Computed values

Crystal & Space group & Method & Unit cell volume (8 atoms) [Å³] \\
\hline
rock-salt SiC & Fm-3m & GFN1-xTB (tight binding) & 73.89 \\